First-principles data

According to r2SCAN meta-GGA, RuNi4V (Cmcm) has a magnitude of the Ru quadrupole coupling constant of 42.5 MHz and a position of the highest-frequency peak in the ruthenium NQR spectrum of 12.7 MHz.
According to r²SCAN+U, MnBiCa2O6 (P21/m) has a net spin moment of 0.00 μB per atom.
According to a dielectric-dependent hybrid + spin-orbit coupling, the β-Ga1.75Al0.25O3/β-Ga2O3 interface on a (010) β-AlIn0.25Ga0.75O3 substrate has a CBO (β-Ga2O3 relative to β-Ga1.75Al0.25O3) of -0.235 eV, a calculated Eg(β-Ga1.75Al0.25O3) of 5.318 eV and a calculated Eg(β-Ga2O3) of 5.113 eV.
At the r²SCAN+rVV10 level, CdK2Cl3F (Immm) shows an enthalpy of formation of -2.15 eV atom⁻¹.
According to PET-OMat-S (machine-learned potential), PtFe8Ni (Cmmm) has a Voigt–Reuss–Hill shear modulus of 38.45 GPa, a polycrystalline Young's modulus (Hill) of 107.0 GPa, a Poisson's ratio νH in the Hill approximation of 0.391, a longitudinal sound velocity vl (polycrystalline) of 4.718 km s⁻¹, a transverse acoustic velocity vT in polycrystalline form of 1.994 km s⁻¹ and a ΘD (elastic) of 292.9 K.
According to r2SCAN meta-GGA, a dilute vanadium-for-titanium substitution in cubic titanium monocarbide has a dissolution enthalpy under solute-saturated conditions of 0.01 eV and a volume change of -2.9 Å³ per solute atom.
According to r²SCAN+U, Ti2Cr2LaCa3O12 (P1) has a single-crystal elastic constant C24 of 1.9 GPa, a single-crystal elastic constant C25 of 2.3 GPa, a single-crystal elastic constant C26 of 2.8 GPa, a single-crystal elastic constant C34 of -0.8 GPa, a single-crystal elastic constant C35 of -3.5 GPa and a single-crystal elastic constant C36 of 4.3 GPa.
At the SOGGA11 level, GeSnC (Ima2) (remark: doubtful: it includes the strain energy of another functional's geometry) shows an enthalpy of formation of 0.54 eV atom⁻¹.